DFT results

## BaCd2PtSi (I4mm)
optB86b-vdW results
density of states N(E) averaged over approximately E_F ± 0.2 eV: 0.457 states/eV per atom

## LaPd12 (I4/mmm)
r2SCAN meta-GGA results
EFG tensor eigenvalue V_zz for La: 0.54 ×10²¹ V/m²
EFG asymmetry (La): 0.00
magnitude of C_Q(La): 2.68 MHz
highest ν_NQR(La): 0.575 MHz

## Sc4AuCuAgCd (R-3m), 2 + 2 superlattice
HSE06 hybrid DFT results
computed bandgap: 0.00 eV

## Ba2Mg2BiSbH2 (P21/m), 2 + 2 superlattice
HSE06 hybrid DFT results
remark: doubtful
electron band mass: 0.32 m_0

## Sr3MgO4 (Pmmm)
r2SCAN+U results
magnetization M: 0.00 μB/atom

## Mo3ReS6Te2 (Imm2), +1.5% biaxial strain in the (010) plane
N12 results
density of states N(E) averaged over approximately E_F ± 0.4 eV: 0.367 states/eV per atom

## Ga2S3 (Cm), holes
r2SCAN+SOC results
S (900 K, doping 1e+18 cm⁻³): 734 μV K⁻¹
S (900 K, doping 1e+19 cm⁻³): 535 μV K⁻¹
S (900 K, doping 1e+20 cm⁻³): 337 μV K⁻¹
S (900 K, doping 1e+21 cm⁻³): 143 μV K⁻¹

## Cu3Ga (Imm2)
r2SCAN meta-GGA results
CIE L*: 82
a* (CIELAB colour): 10
colour coordinate b*: 2
C*_ab: 10

## Ag2AuInBr6 (R3)
r2SCAN+rVV10 results
atomic volume: 27.1 Å³ per atom

## Ba3Sc2O5Se (P4/mmm)
r2SCAN meta-GGA results
effective mass of holes in the a–b plane: 0.80 m_0

## KBaIrH6 (F-43m)
r2SCAN meta-GGA results
computed bandgap: 3.38 eV

## Hf5NbN6 (C2/m)
r2SCAN meta-GGA results
reflectivity for light of wavelength 450 nm: 75 %
reflectivity for light of wavelength 550 nm: 82 %
reflectivity for light of wavelength 633 nm: 85 %
reflectivity for light of wavelength 650 nm: 85 %

## B2 FeCo (Pm-3m)
r2SCAN meta-GGA results
rms vibrational amplitude of iron along a single axis at T = 298 K: 0.057 Å
rms vibrational amplitude of cobalt along a single axis at T = 298 K: 0.056 Å

## Ba3Sn5 (Cmcm)
r2SCAN meta-GGA results
Ba 5p orbital occupancy per atom: 6.0
occupied Ba 5p band centre relative to E_F: -14.08 eV
Sn 5s orbital occupancy per atom: 1.6
occupied Sn 5s band centre relative to E_F: -7.02 eV
Sn 5p orbital occupancy per atom: 3.1
occupied Sn 5p band centre relative to E_F: -2.25 eV

## wurtzite-derived beryllium silicon nitride, N vacancy, site 4a at 0.08 0.62 0.37
r2SCAN with HSE06 band edges results
PL band width W(300 K) for hole capture by the 0 state: 0.70 eV

## Ni5In3 (Cmmm)
r2SCAN meta-GGA results
computed bandgap: 0.00 eV

## Mn4Zn4Ga (I4/mmm)
r2SCAN meta-GGA results
magnetization M: 0.00 μB/atom

## B3 beryllium telluride
r2SCAN, of the electrons alone, at long wavelengths results
birefringence δ: 0.000
refraction index: 2.627
lab value: refractive index 2.65 (at 589 nm)

## Ge4Se3S (P-1)
r2SCAN+rVV10 shifted to the HSE06 gap results
computed E_onset − E_g: 0.48 eV
direct absorption onset at α = 10 μm⁻¹: 2.22 eV
direct absorption coefficient at 589 nm: 6.8 per μm
ideal solar cell efficiency η (thickness L = 0.5 μm, direct absorption): 22.0 %

## Heusler TiCu2Al, +3% uniaxial strain along [110], other dimensions held
EAM (force field) results
min. optical phonon freq. at Γ (imag. as negative): 136.6 cm-1

## LaZnNiFeO6 (Cm)
r2SCAN+U results
Fe–O nearest-neighbor distance: 1.85 Å
Ni–O nearest-neighbor distance: 1.98 Å
Zn–O nearest-neighbor distance: 2.05 Å
La–O nearest-neighbor distance: 2.29 Å

## Ta3Mo (P4/mmm)
HSE06 hybrid DFT results
atomic volume: 17.3 Å³ per atom

## EuIr2Ge2 (I4/mmm)
r2SCAN meta-GGA results
average Bader volume of Eu: 18.4 Å³
average Bader volume of Ir: 20.7 Å³
average Bader volume of Ge: 15.9 Å³

## YAg3Sc2S6 (C2/m)
r2SCAN meta-GGA results
stiffness matrix element C46: 13.5 GPa